{"compound": "Na3Ba2NpO6", "space_group": "C2/m", "method": "r2SCAN+U", "Np local moment [Bohr magnetons]": 1.86}
{"compound": "K2Mn3(HPO3)4", "space_group": "R-3m", "method": "r2SCAN+U", "E_form [eV/atom]": -2.03}
{"compound": "Ba2WS5", "space_group": "P2_1/c", "method": "DFT-r2SCAN", "density [g cm⁻³]": 4.27, "energy above the convex hull of competing phases [meV atom⁻¹]": 30, "energy of cohesion [eV/atom]": 4.90}
{"compound": "Sr2Pd6Sb", "space_group": "C2/m", "method": "DFT-r2SCAN", "worst-axis resistivity scaling figure of merit ρ0 × λ [×10⁻¹⁶ Ω m²]": 23.0}